Calculated properties

We ran SevenNet-l3i5 (machine-learned potential) on Hf1 N7 Ti4 V2 (space group No. 160) and found that its unit cell volume (hexagonal axes, 42 atoms) is 404.9 Å³.
We ran r2SCAN on Al4 Cd1 P4 Te1 (space group No. 160) and found that its conventional cell volume (hexagonal axes) is 683.5 Å³, its number of atoms in the cell is 30 and its volume per atom is 22.78 Å³.
When Ge1 Ru2 Si1 (space group No. 164) is calculated with PBEsol, the unit cell volume is 155.5 Å³ and the number of formula units Z is 3.
We ran PET-OMat-S (machine-learned potential) on Ga3AlInAsSb4 (space group Cm) and found that its unit cell volume is 595.8 Å³ and its number of atoms in the cell is 20.
When Mn2 O6 Zr1 (space group No. 162) is calculated with PBEsol (remark: not the ground state), the unit cell volume is 92.17 Å³, the number of formula units Z is 1 and the volume per atom is 10.24 Å³.
We ran r2SCAN on Sr2Nb2O7 (space group C2/m) and found that its cell volume is 393.6 Å³ and its number of formula units Z is 2.
We ran r2SCAN on Nb1 O3 Sr1 (space group No. 167) and found that its cell volume V (hexagonal axes) is 393.0 Å³, its number of formula units Z is 6 and its volume per atom is 13.10 Å³.
When Au2 Bi3 Ca6 Cu1 (space group No. 71) is calculated with PET-OMat-S (machine-learned potential), the unit cell volume (24 atoms) is 662.7 Å³.
When PbSi3 (space group P-4m2) is calculated with revPBE, the unit cell volume (Z = 1) is 101.3 Å³ and the volume per atom is 25.33 Å³.
We ran r2SCANh on Bi17 In1 O36 Sc6 (space group No. 1) and found that its cell volume is 954.0 Å³ and its number of atoms in the cell is 60.
When As2 Ca4 S1 (space group No. 122) is calculated with r2SCAN+rVV10, the unit cell volume (28 atoms) is 677.6 Å³.
When Cs2BaPu2O7 (space group I4/mmm) is calculated with r2SCAN+U, the cell volume (24 atoms) is 451.7 Å³.